{"formula": "B₃Cu₂Ir₃Pt", "sg": "Amm2", "xc": "r2SCAN meta-GGA", "incompressibility [GPa]": 256}
{"formula": "amorphous Be0.9Ti0.1O1.1 on Ge", "xc": "dielectric-dependent PBE0", "remark": "a learned potential made the glass; this method failed its lab check", "calculated gate dielectric bandgap [eV]": 6.679}
{"formula": "Al₃Ni₂Y", "sg": "P6/mmm", "xc": "BLYP", "electronic DOS in a window of about ±0.2 eV centered on the Fermi energy [states/eV per atom]": 0.552}
{"formula": "HfLa₂Pt₄Ti₂Zr", "sg": "C222", "xc": "HSEsol+SOC", "electronic DOS in a window of about ±0.2 eV centered on the Fermi energy [states/eV per atom]": 0.611}
{"formula": "PRh₂SiSr", "sg": "I4mm", "xc": "r2SCAN meta-GGA", "incompressibility [GPa]": 75}
{"formula": "Ag₂SiTe₄Zn", "sg": "I4̄2m", "xc": "HSE06 + SOC", "intrinsic carrier concentration at 600 K [cm⁻³]": 7.3e+15, "intrinsic carrier concentration at 900 K [cm⁻³]": 2.4e+17}
{"formula": "P63/mmc NbSe2(0001) on Fm-3m CaF2(111)", "xc": "r2SCAN+rVV10 with HSE06 band edges", "remark": "this method failed a lab check: a barrier's change between two metals on one substrate", "Schottky barrier height for electrons [eV]": 5.32, "Schottky barrier height for holes [eV]": 4.17}
{"formula": "Mg₄S₅Zn", "sg": "R3m", "xc": "PET-MAD-S 1.6 (machine-learned potential)", "lowest zone-centre optic mode frequency (negative when imaginary) [cm^-1]": 48.04}
{"formula": "Tb7RhI12", "sg": "R-3", "xc": "r2SCAN+rVV10", "remark": "4f levels left out", "first-order pressure coefficient of the electronic gap [meV/GPa]": -136, "calculated band gap volume deformation potential [eV]": 2.58, "bulk modulus under hydrostatic loading [GPa]": 19.0}
{"formula": "amorphous La2Si2O7", "case": "Cl on O's site, mean over sites", "xc": "r2SCAN meta-GGA", "remark": "the same calculation in HSE06 failed its lab check; a learned potential made the glass", "(0/1+) charge transition level above the VBM [eV]": 4.15, "(1-/0) charge transition level above the VBM [eV]": 3.35, "(1-/1+) charge transition level above the VBM [eV]": 3.75}
{"formula": "La₄OSe₆V", "sg": "P6₃mc", "xc": "r2SCAN meta-GGA", "r.m.s. amplitude of thermal vibration of La along the c-axis at T = 298 K [Å]": 0.095, "rms displacement of La perpendicular to c at 298 K [Å]": 0.121, "r.m.s. amplitude of thermal vibration of V along the c-axis at T = 298 K [Å]": 0.088, "rms displacement of V perpendicular to c at 298 K [Å]": 0.091, "r.m.s. amplitude of thermal vibration of O along the c-axis at T = 298 K [Å]": 0.093, "rms displacement of O perpendicular to c at 298 K [Å]": 0.092}
{"formula": "CuMoNi₂(110) surface", "sg": "P4/mmm", "case": "thickness t = 3.7 Å", "xc": "r2SCAN meta-GGA", "electron work function [eV]": 4.72}